Crystal & System & Method & Relative coherence contribution to the lattice thermal conductivity at 300 K (BTE, r2SCAN, one element's mass changed) [%] & Four-phonon contribution to the total scattering rate of heat-carrying phonons at 300 K with one element's mass modified (BTE, r2SCAN) [%] & Phonon MFP at 50% κL accumulation at 300 K from the r2SCAN BTE with the atomic mass of one element modified [nm] & r2SCAN phonon thermal conductivity in the a direction at 300 K from Boltzmann transport theory with one element's mass artificially altered [W/mK] & b-axis lattice thermal conductivity at 300 K (BTE, r2SCAN) with the atomic mass of one element changed [W/mK] & κL along c at 300 K (r2SCAN BTE, mass of one atomic species changed) [W/mK] \\
\hline
chalcopyrite CuAlS2 & temperature: 300, grain: 20, mass of: Cu, mass: 24.3 & Boltzmann equation in r²SCAN, with Cu's mass set to 24.3 & 1.43 & 13.8 & 189.3 & 14.06 & 14.06 & 14.96 \\